First-principles data

In3SnO6 (space group R3) by r2SCAN meta-GGA → least plasma energy over polarisations 3.17 eV, ratio of the second-greatest to the greatest of the three principal plasma energies 1, share of sunlight that a flat surface absorbs 61 %, transmittance of daylight through a film 10 nm thick 96 %, plasmonic quality −ε1/ε2 at 633 nm 0.00, reflectance at 633 nm 3 %
LiPd2Al4 (space group R-3m) by r2SCAN meta-GGA → least plasma energy over polarisations 7.48 eV, ratio of the second-greatest to the greatest of the three principal plasma energies 1, share of sunlight that a flat surface absorbs 25 %, transmittance of daylight through a film 10 nm thick 70 %, plasmonic quality −ε1/ε2 at 800 nm 5.05, reflectance at 800 nm 92 %
orthorhombic O8 Sn3 Ta1 (space group Immm, no. 71), wavelength: 633, thickness: 10 by r2SCAN meta-GGA → least plasma energy over polarisations 0.92 eV, ratio of the second-greatest to the greatest of the three principal plasma energies 0.99, reflectance at 633 nm 8 %, plasmonic quality −ε1/ε2 at 633 nm 0.00, lightness L* 33, redness a* 1